Im-3m Mo(110) on Pm-3m YbIn(110) was studied in r2SCAN+rVV10, where its work of separation equals 3.00 J/m², its shortest distance across equals 2.83 Å and its contact potential equals 1.13 eV.